{"formula": "P4/nmm Ta2Se(001)/I4/mmm La2O2Te(101) interface", "xc": "r2SCAN+rVV10 with HSE06 band edges", "remark": "this method failed a lab check: a barrier's change between two metals on one substrate", "electron Schottky barrier [eV]": 2.49, "hole Schottky barrier [eV]": 0.128}
{"formula": "InP(100) with a Hf2Au overlayer", "xc": "r2SCAN with HSE06 band edges", "remark": "this method failed its lab check", "electron Schottky barrier [eV]": 0.30, "hole Schottky barrier [eV]": 1.04}
{"formula": "I4/mcm Hf2Si(101)/P63mc GaN(10-10) interface", "xc": "r2SCAN+rVV10 with HSE06 band edges", "remark": "this method failed a lab check: a barrier's change between two metals on one substrate", "electron Schottky barrier [eV]": 0.70, "hole Schottky barrier [eV]": 2.50}
{"formula": "CdS(10-10) with a WIr3 overlayer", "xc": "r2SCAN with HSE06 band edges", "remark": "this method failed its lab check", "electron Schottky barrier [eV]": 0.18, "hole Schottky barrier [eV]": 1.98}
{"formula": "amorphous Ga0.5Zr0.5O1.5N0.17 on GaN", "xc": "r2SCAN with hybrid band edges", "remark": "a learned potential made the glass; this method failed a lab check: barrier for electrons", "conduction-edge offset (Ga0.5Zr0.5O1.5N0.17 relative to GaN) [eV]": 1.41}
{"formula": "Zr0.6Nb0.4O2.2/4H-SiC gate stack", "xc": "r2SCAN with hybrid band edges", "remark": "a learned potential made the glass; this method failed a lab check: barrier for electrons", "conduction-edge offset (Zr0.6Nb0.4O2.2 relative to 4H-SiC) [eV]": -0.065}
{"formula": "I4/mcm V5Si3(110) on I222 Ag2BaSnS4(001)", "xc": "r2SCAN+rVV10 with HSE06 band edges", "remark": "this method failed a lab check: a barrier's change between two metals on one substrate", "electron Schottky barrier [eV]": 1.07, "hole Schottky barrier [eV]": 0.255}
{"formula": "P42/mnm RuO2(100) on P63/mmc MoS2(0001)", "xc": "r2SCAN+rVV10 with HSE06 band edges", "remark": "this method failed a lab check: a barrier's change between two metals on one substrate", "electron Schottky barrier [eV]": 1.20, "hole Schottky barrier [eV]": 0.25}
{"formula": "Se in place of Si at the interface of TiSi(010) on Si(110)", "case": "1.59×10¹⁴ per cm²", "xc": "hybrid DFT (HSE06)", "remark": "an idealized interface; the same calculation in r2SCAN failed its lab check", "electron Schottky barrier height [eV]": 0.33, "p-type Schottky barrier height [eV]": 0.82}
{"formula": "BeTe(110) with a TaNi2Ga overlayer", "xc": "r2SCAN with HSE06 band edges", "remark": "this method failed its lab check", "electron Schottky barrier [eV]": 1.75, "hole Schottky barrier [eV]": 0.66}
{"formula": "R-3m Ti8C5(0001) on Pnma BaCO3(001)", "xc": "r2SCAN+rVV10 with HSE06 band edges", "remark": "this method failed a lab check: a barrier's change between two metals on one substrate", "electron Schottky barrier [eV]": 0.481, "hole Schottky barrier [eV]": 5.78}
{"formula": "BAs(110) with a Tl overlayer", "xc": "r2SCAN with HSE06 band edges", "remark": "this method failed a lab check: a barrier's change between two contacts on one III–V crystal; this method failed a lab check: a barrier's change between two nitrides or other such compounds on Si or Ge", "electron Schottky barrier [eV]": 1.58, "hole Schottky barrier [eV]": 0.18}
{"formula": "P4/mcc TaTe4(100) on Pnma CaSc2O4(001)", "xc": "r2SCAN+rVV10 with HSE06 band edges", "remark": "this method failed a lab check: a barrier's change between two metals on one substrate", "electron Schottky barrier [eV]": 2.65, "hole Schottky barrier [eV]": 2.55}
{"formula": "Si(100) with a ZrSi2 overlayer, with Sc segregation", "xc": "r2SCAN with HSE06 band edges", "remark": "this method failed its lab check", "electron Schottky barrier [eV]": 0.38, "hole Schottky barrier [eV]": 0.74}
{"formula": "6H-SiC(0001) with a Fe3Si overlayer", "xc": "r2SCAN with HSE06 band edges", "remark": "this method failed its lab check", "electron Schottky barrier [eV]": 0.88, "hole Schottky barrier [eV]": 2.03}
{"formula": "P-3m1 Sb2Te(0001)/P63/mmc GaS(0001) interface", "xc": "r2SCAN+rVV10 with HSE06 band edges", "remark": "this method failed a lab check: a barrier's change between two metals on one substrate", "electron Schottky barrier [eV]": 0.24, "hole Schottky barrier [eV]": 2.04}
{"formula": "P4/mmm Ba2Nb5O9(001)/R3m BaTiO3(11-20) interface", "xc": "r2SCAN+rVV10 with HSE06 band edges", "remark": "this method failed a lab check: a barrier's change between two metals on one substrate", "electron Schottky barrier [eV]": 0.24, "hole Schottky barrier [eV]": 3.42}
{"formula": "3C-SiC(110) with a HfC overlayer", "xc": "r2SCAN with HSE06 band edges", "remark": "this method failed its lab check", "electron Schottky barrier [eV]": 0.15, "hole Schottky barrier [eV]": 2.07}
{"formula": "Fm-3m Pt(111)/Cmc21 Al4CO4(110) interface", "xc": "r2SCAN+rVV10 with HSE06 band edges", "remark": "this method failed a lab check: a barrier's change between two metals on one substrate", "electron Schottky barrier [eV]": 3.35, "hole Schottky barrier [eV]": 1.85}
{"formula": "K on CdS(10-10)", "xc": "r2SCAN with HSE06 band edges", "remark": "this method failed a lab check: a barrier's change between two contacts on one III–V crystal; this method failed a lab check: a barrier's change between two nitrides or other such compounds on Si or Ge", "electron Schottky barrier [eV]": -0.43, "hole Schottky barrier [eV]": 2.60}
{"formula": "TaSi2 on BeTe(001)", "xc": "r2SCAN with HSE06 band edges", "remark": "this method failed a lab check: a barrier's change between two contacts on one III–V crystal; this method failed a lab check: a barrier's change between two nitrides or other such compounds on Si or Ge", "electron Schottky barrier [eV]": 1.79, "hole Schottky barrier [eV]": 0.62}
{"formula": "Fd-3m YNi2(111)/R-3c Cr2O3(0001) interface", "xc": "r2SCAN+rVV10 with HSE06 band edges", "remark": "this method failed a lab check: a barrier's change between two metals on one substrate", "electron Schottky barrier [eV]": 1.68, "hole Schottky barrier [eV]": 2.86}
{"formula": "P63/mmc Pr(0001)/R3m MoS2(0001) interface", "xc": "r2SCAN+rVV10 with HSE06 band edges", "remark": "this method failed a lab check: a barrier's change between two metals on one substrate; 4f levels left out", "electron Schottky barrier [eV]": 0.51, "hole Schottky barrier [eV]": 0.90}
{"formula": "Ge(100) with a FeNi3 overlayer", "xc": "r2SCAN with HSE06 band edges", "remark": "this method failed its lab check", "electron Schottky barrier [eV]": 0.54, "hole Schottky barrier [eV]": 0.11}